Simulation summary

compound & functional & result \\
\hline
P6/mmm ScB2(11-20) on Pmc21 InGaN2(110) [wurtzite (10-10)] & r2SCAN+rVV10 & minimum interfacial distance 1.59 angstrom; potential step due to the interface dipole 0.11 eV \\
AuSn(0001)/LaN(100) & r2SCAN+rVV10 & minimum interfacial distance 2.13 angstrom \\
Sn(101)/BAs(110), fit 3 & r2SCAN+rVV10 & minimum interfacial distance 2.34 angstrom; potential step due to the interface dipole -0.900 eV \\
HgIn(10-14)/SrS(100), fit 2 & r2SCAN+rVV10 & minimum interfacial distance 2.77 angstrom; potential step due to the interface dipole 1.30 eV \\
cubic C(110)/Rb2PbCl6(110) & r2SCAN+rVV10 & minimum interfacial distance 1.80 angstrom \\
TiSi2(001) [Fddd]/Ba4Ta2O9(0001) & r2SCAN+rVV10 & minimum interfacial distance 3.38 angstrom; potential step due to the interface dipole 0.48 eV \\
YB12(110)/ZnSiN2(010) & r2SCAN+rVV10 & minimum interfacial distance 1.48 angstrom; potential step due to the interface dipole 0.83 eV \\
TiN(100)/FeGa3(001) & r2SCAN+rVV10 & minimum interfacial distance 2.01 angstrom; potential step due to the interface dipole -1.20 eV \\
TaS2(0001)/Ca2Ge(100) & r2SCAN+rVV10 & minimum interfacial distance 2.60 angstrom; potential step due to the interface dipole 3.55 eV \\
LaCu2(0001)/BaNb2O6(001) & r2SCAN+rVV10 & minimum interfacial distance 2.47 angstrom; potential step due to the interface dipole -1.20 eV \\
Al(111)/MgNb2O6(010) & r2SCAN+rVV10 & minimum interfacial distance 1.83 angstrom; potential step due to the interface dipole 0.221 eV \\
Nb3Sn(111)/Bi2Te2S(0001) & r2SCAN+rVV10 & minimum interfacial distance 2.83 angstrom; potential step due to the interface dipole -1.41 eV \\
Al(100)/YF3(010) & r2SCAN+rVV10 & minimum interfacial distance 2.00 angstrom; potential step due to the interface dipole 0.88 eV \\
PdSb2(100)/MgO(100) & r2SCAN+rVV10 & minimum interfacial distance 3.12 angstrom; potential step due to the interface dipole 0.24 eV \\
ZrTe2(0001)/MnPS3(001) & r2SCAN+rVV10 & minimum interfacial distance 3.64 angstrom; potential step due to the interface dipole 0.10 eV \\
Ni2Si(100)/SrSiO3(11-1) & r2SCAN+rVV10 & minimum interfacial distance 1.85 angstrom; potential step due to the interface dipole 0.824 eV \\
PaIr3(100)/SrTiO3(100) & r2SCAN+rVV10 & minimum interfacial distance 2.61 angstrom; potential step due to the interface dipole -0.422 eV \\
Mg(0001)/KAlF4(001) & r2SCAN+rVV10 & minimum interfacial distance 3.69 angstrom; potential step due to the interface dipole 0.52 eV \\
SrTiO3(100)/Ge(100) & r2SCAN+rVV10 & minimum interfacial distance 1.99 angstrom; potential step due to the interface dipole -0.670 eV \\
Cu(110)/SrO(100), fit 2 & r2SCAN+rVV10 & minimum interfacial distance 2.09 angstrom; potential step due to the interface dipole 3.11 eV \\
Pm-3m Ni3Si(110) on Pnma SrCaSn(100) & r2SCAN+rVV10 & minimum interfacial distance 2.59 angstrom; potential step due to the interface dipole 2.46 eV \\
HfSiO4(110)/Ba3P4(100) & r2SCAN+rVV10 & minimum interfacial distance 2.56 angstrom \\
HfRu(111)/Rb2O(111) & r2SCAN+rVV10 & minimum interfacial distance 2.04 angstrom; potential step due to the interface dipole 3.92 eV \\
Zn(0001)/tetragonal PbTiO3(210) & r2SCAN+rVV10 & minimum interfacial distance 2.00 angstrom; potential step due to the interface dipole 0.41 eV \\